Calculated properties

Sn3MgO4 (I4mm) / LDA (remark: doubtful: differences from other cells or methods may come from unequal k-meshes, smearings or other settings) / hole effective mass m_h* harmonically averaged over directions: 0.895 m_e
chalcopyrite zinc silicon phosphide (I-42d) / optB88-vdW / atomic volume: 20 Å3/atom